Calculated properties

At the r2SCAN with independent particles and HSE06's gap, at 546 nm level, tetragonal calcium thiocyanate in P-42₁m, #113 (gap: HSE06, wavelength: 546, thickness: 500) shows a n at 546 nm (for ħω < direct Eg) of 2.05 and a birefringence at 546 nm (if below the direct band gap) of 0.837.